Calculated properties

CaPtCd [Pnma] / DFT (r2SCAN) / unit cell volume 265.0 Å³ / number of formula units Z 4
Cu4B4TeSSe6 [P1] / DFT (r2SCAN) / unit-cell volume 273.2 Å³ / number of formula units Z 1
Ba3Pb3Sr2Ta4O18 [P-6] / DFT (r2SCAN) / volume of the conventional unit cell 488.4 Å³ / number of atoms in the cell 30
La2ScV [Pmm2] / DFT (LDA) / unit cell volume 96.11 Å³ / number of formula units Z 1 / volume per atom 24.03 Å³
ZnGeN2 [R-3m] / DFT (r2SCAN) / unit cell volume (hexagonal axes, 12 atoms) 114.3 Å³
Hf2AlN [R3m] / DFT-PBEsol / cell volume (hexagonal axes, 12 atoms) 184.7 Å³ / volume per atom 15.39 Å³
Sc4Os7Ge6 [Im-3m] / DFT (r2SCAN) / unit cell volume 537.9 Å³ / number of formula units Z 2
SiC [Pmma] / DFT (LDA) / volume of the conventional unit cell (4 atoms) 41.73 Å³ / volume per atom 10.43 Å³
ZrTiNi8As4 [Cmmm] / PET-OMat-S (machine-learned potential) / unit cell volume 368.1 Å³ / number of formula units Z 2
In4As3P [P-43m] / GFN1-xTB (tight binding) / unit-cell volume 221.4 Å³ / number of formula units Z 1
Li3Au [Fm-3m] / PET-OMAD-S (machine-learned potential) / cell volume V 239.9 Å³ / number of atoms in the cell 16
Ta2ZnS4 [P-3m1] / r2SCAN+rVV10 / unit cell volume (7 atoms) 121.2 Å³